Simulation summary

[DFT (PBE)] MoFe₂B₄ (space group #71): volume of the unit cell = 116.5 Å³, number of atoms in the cell = 14